DFT results

InAu2Pd8 (space group C2/m) | r²SCAN | reflectance at 450 nm: 57 % | reflectance at 550 nm: 62 % | reflectance at 633 nm: 65 % | reflectance at 650 nm: 66 %
Ba2CuSi2O7 (space group P-421m), at 300 K | r²SCAN | median mean free path of heat carriers: 30 nm | median group velocity of heat-carrying phonons: 2.4 km/s | median τ of heat-carrying phonons: 10 ps
Zn3Sb4O6F6 (space group I-43m) | r²SCAN | Zn 3d electron count per atom (filled states): 9.9 | zinc 3d band centre (filled states only, valence band top at zero): -3.38 eV | Sb 5s electron count per atom (filled states): 1.5 | antimony 5s band centre (filled states only, valence band top at zero): -5.46 eV | Sb 5p electron count per atom (filled states): 1.5 | antimony 5p band centre (filled states only, valence band top at zero): -2.98 eV
Zr3ScSb2 (space group P4mm) | r²SCAN | incompressibility: 102 GPa
RhPrSi (space group P4/nmm) | PBEsol | magnetization M: 0.76 μB/atom
(001) ThCu2Ba2S5 surface (space group C2/m), top layer a half-occupied layer of S, then BaS | r²SCAN | surface energy σ: 0.78 J/m^2
P42/mnm ZnF2(110) on Pnma AlO2H(100) | r2SCAN+rVV10 | work of separation per unit area: 1.08 J/m^2 | shortest interfacial contact distance: 1.83 Å | potential step due to the interface dipole: 1.06 eV
Rb3Mn2Cl4F3 (space group Imm2) | r2SCAN+U | formation enthalpy: -2.41 eV per atom
RuAgCaF6 (space group P42nm) | HSE06 | maximum absolute site-projected moment within Ru spheres: 0.66 Bohr magnetons
ML WSSe (S side down)/NiSi2(110) interface | r2SCAN+rVV10 | work per unit area to rigidly separate the interface: 0.355 J/m^2 | interlayer distance: 3.28 Å | WF of the contact: 5.03 eV | vacuum level shift on adding the 2D layer: -0.805 eV
BaZn3V2O10H2 (space group R-3m), point defect Al_Zn | r2SCAN with HSE06 band edges (remark: further charges may be stable; By its imaginary polar vibration the perfect crystal would distort at 0 K, and these numbers are for the undistorted form) | donor level (0/+) above E_v: 3.48 eV | donor level (0/+) below E_c: 1.18 eV
YScO2S (space group P21/m) | r²SCAN | K/G: 1.90 | P-wave velocity V_P: 5.95 km/s | speed of sound (transverse waves): 3.31 km/s | average acoustic velocity: 3.68 km/s | Debye characteristic temperature: 429 K | lower limit of lattice thermal conductivity: 1.1 W/(m·K)